DFT results

With r2SCAN, we obtain for orthorhombic Y4Pd3Cu (Pmm2) a reflectivity at 450 nm of 43 %, a reflectivity at 550 nm of 52 %, a reflectivity at 633 nm of 53 % and a reflectivity at 650 nm of 53 %.

Calculations on hole carriers in Janus SnSeS with HSE06 + SOC yield a Seebeck coefficient at 300 K and a carrier concentration of 1e+18 cm⁻³ of 533 μV/K, a Seebeck coefficient at 300 K and a carrier concentration of 1e+19 cm⁻³ of 340 μV/K, a Seebeck coefficient at 300 K and a carrier concentration of 1e+20 cm⁻³ of 180 μV/K and a Seebeck coefficient at 300 K and a carrier concentration of 1e+21 cm⁻³ of 73 μV/K.

Calculations on monoclinic NbTiSiGe3 (C2) with HSE06 yield a near-Fermi-level density of states (DOS, window half-width ≈ 0.2 eV) of 0.250 states/eV per atom.

With r2SCAN+D3(BJ), we obtain for orthorhombic CN2OSe2 (P212121) an E_onset (α = 10 μm⁻¹) of 1.883 eV, a reflectance R at λ = 589 nm of 31.22 %, an index of refraction at 589 nm of 3.046, an extinction coefficient at 589 nm of 1.160, an index of refraction at 193 nm of 1.492 and an extinction coefficient at 193 nm of 0.631.

With r2SCAN+rVV10, we obtain for orthorhombic PtTe8 (Fmmm) a computed bandgap energy of 0.00 eV.

Calculations on cubic MgAuGe (F-43m) with r2SCAN yield a B_0 of 83 GPa.

Calculations on orthorhombic SrYAl3O7 (Cmm2) with r2SCAN yield a static k value of 10.3.

Calculations on orthorhombic Sr6Pt11Sn12 (Ibam) with r2SCAN yield a V/N of 23.5 Å3/atom.

Calculations on trigonal ordered Sr0.5Ca0.5LiP (P-3m1) with PET-OMAD-S (machine-learned potential) yield a wavenumber of the lowest-lying optical phonon at the Brillouin zone centre (negative if imaginary) of 108.6 cm-1.

Calculations on monoclinic La5Pt2Ge5 (C2/m) with r2SCAN yield a 4s orbital population per Ge atom (occupied states) of 1.4, an occupied Ge 4s band centre relative to E_F of -8.03 eV, a 4p orbital population per Ge atom (occupied states) of 2.9 and an occupied Ge 4p band centre relative to E_F of -1.92 eV.

Calculations on GaMoF6 (R-3) with r2SCAN+U yield an elastic constant C15 of -12.6 GPa.

With r2SCAN, we obtain for monoclinic RhTi2S4 (C2/m) a position of the reflectivity dip of 480 nm and a dip reflectivity R_dip of 32 %.

With HSE06, we obtain for phi-AgIn2 (I4/mcm) (+1.5% uniaxial strain along [110], other dimensions held) a computed bandgap energy of 0.00 eV. Experiment gives unstrained AgIn2 (C16, I4/mcm) a band gap of 0 eV (a metal, no gap).

With r2SCAN, we obtain for tetragonal CaMg8 (I4/mmm) a G of 15 GPa and a tensile modulus of 40 GPa.

Calculations on olivine-type sodium lutetium germanate with r2SCAN yield an effective mass of electrons of 0.43 mₑ.

With PET-MAD-S 1.6 (machine-learned potential), we obtain for tetragonal Al3PAs2 (I-4m2) (biaxially strained by -2% in the (001) plane) a V/N of 21.6 Å3/atom.

Calculations on monoclinic Na2BeGeO4 (P21/c) with r2SCAN yield a beryllium electric field gradient (V_zz) of 0.28 ×10²¹ V/m², an electric field gradient asymmetry η at the beryllium nucleus of 0.89, an unsigned quadrupole coupling constant (QCC) of Be of 0.355 MHz, a position of the highest-frequency peak in the beryllium NQR spectrum of 0.200 MHz, a germanium electric field gradient (V_zz) of -4.87 ×10²¹ V/m² and an electric field gradient asymmetry η at the germanium nucleus of 0.44.

Calculations on orthorhombic CaIn2 (Imma) with r2SCAN yield a CIE 1976 lightness of 82, a CIELAB a* (+ red, − green) of 1, a b* value of -4 and a C* of 4.

With r2SCAN, we obtain for orthorhombic Ti2TaAl3 (Cmmm) a Ti 3d PDOS at E_F (states/eV/Ti atom) of 1.06, a Ta 5d PDOS at E_F (states/eV/Ta atom) of 0.63 and an Al 3p PDOS at E_F (states/eV/Al atom) of 0.16.

Calculations on a Te-site vacancy in rock-salt lead telluride (Fm-3m) with r2SCAN+rVV10 with HSE06 band edges (remark: further charges may be stable) yield a FWHM at 300 K of the luminescence from hole capture by a centre of charge 0 of 0.26 eV.

Calculations on monoclinic KCe3Br8 (C2/m) with r2SCAN+U shifted to the HSE06 gap yield a computed offset of the absorption onset above the band gap of 0.13 eV, a direct absorption onset at α = 10 μm⁻¹ of 3.33 eV, an absorption coefficient at 589 nm from direct transitions of 3.0 per μm and an ideal solar cell efficiency for a 0.5 μm thick absorber with direct absorption only of 25.0 %.

Calculations on monoclinic SrBiCuS3 (P21/m) with r2SCAN yield an elastic constant C11 of 79.0 GPa, an elastic constant C12 of 37.9 GPa, an elastic constant C13 of 40.4 GPa, an elastic constant C22 of 117 GPa, an elastic constant C23 of 27.0 GPa and an elastic constant C33 of 94.1 GPa.

With r2SCAN+rVV10, we obtain for triclinic C8H8AgF3N4O3S (P-1) an elastic constant C11 of 24.9 GPa, an elastic constant C12 of 12.3 GPa, an elastic constant C13 of 12.0 GPa, an elastic constant C22 of 20.7 GPa, an elastic constant C23 of 14.3 GPa and an elastic constant C33 of 47.9 GPa.

With HSE06+D3, we obtain for rhombohedral InSiSe3 (R-3) a magnetic moment per atom of 0.00 μ_B/atom.